rSCAN run on V3Al (space group Pm-3n) finished: volume of the conventional unit cell = 109.7 Å³, number of formula units Z = 2
PET-OMAD-S (machine-learned potential) run on Sc8SnGe3Se4 (space group R-3m) finished: unit cell volume (hexagonal axes) = 989.1 Å³, number of formula units Z = 3
r²SCAN run on ZnSnTe2 (space group R-3m) finished: conventional cell volume (hexagonal axes) = 661.9 Å³, number of atoms in the cell = 24
r²SCAN run on tetragonal TlInSe2 finished: cell volume (16 atoms) = 461.6 Å³, volume per atom = 28.85 Å³